First-principles data

HSE06 with spin–orbit coupling gives electrons in La2AlN3 (space group C2/c) a Seebeck coefficient (1e+18 cm⁻³ doping, 600 K) of -627 uV/K, a Seebeck coefficient (1e+19 cm⁻³ doping, 600 K) of -429 uV/K, a Seebeck coefficient (1e+20 cm⁻³ doping, 600 K) of -238 uV/K and a Seebeck coefficient (1e+21 cm⁻³ doping, 600 K) of -88 uV/K.

r2SCAN with spin–orbit coupling predicts that electrons in KSnSb (space group P63mc) (remark: The undoped crystal's own electrons and holes change the coefficient by 10 μV/K or more up to 10¹⁸ per cm³ at 600 K and up to 10¹⁹ at 900 K, and the second set's often at heavier doping and lower temperature too. Those values hang on the gap, and on giving electrons and holes the same relaxation time. r2SCAN usually makes a gap too narrow. HSE06 gives these bands a gap of 0.64 eV) has a Seebeck coefficient (1e+18 cm⁻³ doping, 600 K) of -509 uV/K, a Seebeck coefficient (1e+19 cm⁻³ doping, 600 K) of -394 uV/K, a Seebeck coefficient (1e+20 cm⁻³ doping, 600 K) of -206 uV/K and a Seebeck coefficient (1e+21 cm⁻³ doping, 600 K) of -70 uV/K.

HSE06 with spin–orbit coupling predicts that electrons in ZnSnSbAs (space group R3m) has a Seebeck coefficient (1e+18 cm⁻³ doping, 600 K) of -184 uV/K, a Seebeck coefficient (1e+19 cm⁻³ doping, 600 K) of -279 uV/K and a Seebeck coefficient (1e+20 cm⁻³ doping, 600 K) of -124 uV/K.

r2SCAN with spin–orbit coupling gives electrons in CuNbS3 (space group Pnma) (remark: The undoped crystal's own electrons and holes change the coefficient by 10 μV/K or more up to 10¹⁹ per cm³ at 600 K and up to 10²⁰ at 900 K, and the second set's often at heavier doping and lower temperature too. Those values, of which some even have their sign reversed, hang on the gap, and on giving electrons and holes the same relaxation time. r2SCAN usually makes a gap too narrow) a Seebeck coefficient (1e+19 cm⁻³ doping, 600 K) of -410 uV/K, a Seebeck coefficient (1e+20 cm⁻³ doping, 600 K) of -317 uV/K and a Seebeck coefficient (1e+21 cm⁻³ doping, 600 K) of -132 uV/K.

HSE06 with spin–orbit coupling gives holes in alpha-K2ZnBr4 a Seebeck coefficient (1e+18 cm⁻³ doping, 600 K) of 684 uV/K, a Seebeck coefficient (1e+19 cm⁻³ doping, 600 K) of 486 uV/K, a Seebeck coefficient (1e+20 cm⁻³ doping, 600 K) of 291 uV/K and a Seebeck coefficient (1e+21 cm⁻³ doping, 600 K) of 117 uV/K.

HSE06 with spin–orbit coupling predicts that holes in RuSi4P4 (space group P1) has a Seebeck coefficient (1e+18 cm⁻³ doping, 600 K) of 705 uV/K, a Seebeck coefficient (1e+19 cm⁻³ doping, 600 K) of 507 uV/K, a Seebeck coefficient (1e+20 cm⁻³ doping, 600 K) of 311 uV/K and a Seebeck coefficient (1e+21 cm⁻³ doping, 600 K) of 132 uV/K.

r2SCAN with spin–orbit coupling predicts that holes in Bi2ZnPdO6 (space group R3) (remark: The undoped crystal's own electrons and holes change the coefficient by 10 μV/K or more up to 10¹⁸ per cm³ at 600 K and up to 10¹⁹ at 900 K, and the second set's often at heavier doping and lower temperature too. Those values, of which some even have their sign reversed, hang on the gap, and on giving electrons and holes the same relaxation time. r2SCAN usually makes a gap too narrow. HSE06 gives these bands a gap of 1.74 eV) has a Seebeck coefficient (1e+18 cm⁻³ doping, 600 K) of 771 uV/K, a Seebeck coefficient (1e+19 cm⁻³ doping, 600 K) of 608 uV/K, a Seebeck coefficient (1e+20 cm⁻³ doping, 600 K) of 411 uV/K and a Seebeck coefficient (1e+21 cm⁻³ doping, 600 K) of 216 uV/K.

r2SCAN with spin–orbit coupling gives holes in Bi2ZnTiO6 (space group Cm) a Seebeck coefficient (1e+18 cm⁻³ doping, 600 K) of 620 uV/K, a Seebeck coefficient (1e+19 cm⁻³ doping, 600 K) of 421 uV/K, a Seebeck coefficient (1e+20 cm⁻³ doping, 600 K) of 224 uV/K and a Seebeck coefficient (1e+21 cm⁻³ doping, 600 K) of 54 uV/K.